Calculated properties

Pt₇Ag (space group Fm3̄m, cubic)
functional: r2SCAN
volume of the unit cell (32 atoms): 493.8 Å³
volume per atom: 15.43 Å³

Cd₄TeS₃ (space group I4̄2m, tetragonal)
functional: r2SCAN
volume of the unit cell: 441.3 Å³
number of formula units Z: 2